DFT results

## Ca3CoRhO6 (R-3c)
r2SCAN meta-GGA results
energy above the convex hull: 53 meV/atom
crystal binding energy relative to isolated atoms: 5.31 eV atom⁻¹
theoretical density: 4.85 g/cm3

## intermetallic YScAuIn (F-43m, No. 216)
r2SCAN meta-GGA results
plasma energy: 3.99 eV
square root of the mean-square Fermi velocity: 5.25 ×10⁵ m/s
electrical resistivity times electron MFP: 17.0 ×10⁻¹⁶ Ω m²

## Ag5F3Br2 (C2/m, No. 12), neutral missing Ag atom (4-fold site), 30-atom supercell, elemental reference states
MACE-MPA-0+D3(BJ) (machine-learned potential) results
defect formation energy: 0.25 eV

## AgRu(PO4)2 (C2/m, No. 12)
r2SCAN meta-GGA results
4d orbital population per Ag atom (occupied states): 9.6
occupied Ag 4d band center relative to the Fermi level: -2.10 eV
4d orbital population per Ru atom (occupied states): 5.7
occupied Ru 4d band center relative to the Fermi level: -4.40 eV
3p orbital population per P atom (occupied states): 1.0
occupied P 3p band center relative to the Fermi level: -6.35 eV

## intermetallic Sc6CuSn2 (P-62m, No. 189)
r2SCAN meta-GGA results
copper electric field gradient (V_zz): 5.03 ×10²¹ V/m²
η_Q(Cu): 0.00
magnitude of the Cu quadrupole coupling constant: 26.8 MHz
highest NQR transition frequency for Cu: 13.4 MHz
tin electric field gradient (V_zz): 11.6 ×10²¹ V/m²
η_Q(Sn): 0.00

## Sb3AsTe3 (R-3m)
r2SCAN+rVV10 results
5s orbital population per Sb atom (occupied states): 1.9
occupied Sb 5s band center relative to the Fermi level: -9.48 eV
5p orbital population per Sb atom (occupied states): 2.8
occupied Sb 5p band center relative to the Fermi level: -4.18 eV
4s orbital population per As atom (occupied states): 1.8
occupied As 4s band center relative to the Fermi level: -11.01 eV

## Ba2SiTe4 (011) surface (P21/m, No. 11)
r2SCAN meta-GGA results
non-dissociative H2 adsorption energy with the r2SCAN functional: -0.08 eV

## Zn2NCl (Pna21, No. 33)
r2SCAN meta-GGA results
nitrogen electric field gradient (V_zz): -0.63 ×10²¹ V/m²
η_Q(N): 0.56
magnitude of the N quadrupole coupling constant: 0.312 MHz
highest NQR transition frequency for N: 0.277 MHz
chlorine electric field gradient (V_zz): -4.53 ×10²¹ V/m²
η_Q(Cl): 0.97

## Ba3Ir(CN)3 (P63/m), at 300 K
r2SCAN meta-GGA results
frequency below which phonons contribute 90% of κ_L in 100 nm grains: 97 cm^-1

## Gd2W4O15 (gadolinium tungsten oxide) (P-1, No. 2)
r2SCAN meta-GGA results
E_form: -2.71 eV atom⁻¹

## BiSb3Te6 (Pm, No. 6), atomically thin sheet, 2 monolayers
rev-vdW-DF2 results
E_vac − E_CBM: 4.60 eV

## P4O7 (P21/c, No. 14)
HSE06 hybrid DFT results
calculated electronic band gap: 5.15 eV

## Ca3Si4 (calcium silicide) (Immm, No. 71)
r2SCAN meta-GGA results
G: 41.8 GPa
modulus of elasticity in tension: 102 GPa
negative ratio of transverse to axial strain: 0.22
theoretical density: 2.47 g/cm3
hydrostatic bulk modulus: 60.0 GPa
universal anisotropy factor A_U: 0.22

## crystalline Zr3VN4/ZrO2 interface, with 7 interfacial O atoms per nm²
r2SCAN meta-GGA results
remark: a learned potential made the glass
electrode work function (WF) after interface cleavage: 5.012 eV

## Rb2CaBrCl3 (Immm)
r2SCAN+rVV10 results
E(VB) − E(VB−1): 0.04 eV

## Ba2GeO4 (I4/mmm, No. 139)
r2SCAN meta-GGA results
remark: without LO-TO splitting
highest-frequency Γ mode without LO–TO splitting: 536 cm^-1

## VF2Cl2 (P2/c, No. 13), at p = 1.5 GPa
rVV10 results
calculated electronic band gap: 0.00 eV

## intermetallic CaPdBi (Pnma, No. 62)
r2SCAN meta-GGA results
B_0: 66 GPa

## Na2CaMnF6 (sodium calcium manganese fluoride) (R3, No. 146)
r2SCAN+U results
nearest-neighbour bond length d(Mn–F): 2.11 Å
nearest-neighbour bond length d(Ca–F): 2.22 Å
nearest-neighbour bond length d(Na–F): 2.24 Å

## LaCuOTe (P4/nmm, No. 129), p-type transport
HSE06 + spin-orbit coupling results
900 K Seebeck coefficient when doped to 1e+18 carriers per cubic centimeter: 608 uV/K
900 K Seebeck coefficient when doped to 1e+19 carriers per cubic centimeter: 411 uV/K
900 K Seebeck coefficient when doped to 1e+20 carriers per cubic centimeter: 226 uV/K
900 K Seebeck coefficient when doped to 1e+21 carriers per cubic centimeter: 95 uV/K

## OsI2Cl8 (C2/m, No. 12)
r2SCAN+rVV10 results
E_form: -0.48 eV atom⁻¹

## intermetallic MgCuAl4 (Cmcm, No. 63)
r2SCAN meta-GGA results
R at λ = 450 nm: 78 %
R at λ = 550 nm: 73 %
R at λ = 633 nm: 71 %
R at λ = 650 nm: 71 %

## intermetallic Cd2Ag3 (Immm, No. 71)
r2SCAN meta-GGA results
lowest optical phonon frequency at Γ (imaginary shown as negative): 52.15 cm^-1

## TiSn3O8 (titanium tin oxide) (Immm, No. 71), Cl-on-O substitution, lattice site 8m, reduced coordinates (0.24, 0, 0.19)
r2SCAN with HSE06 band edges results
remark: further charges may be stable
no. of unpaired electrons for defect charge +1: 0.00
no. of unpaired electrons for defect charge 0: 1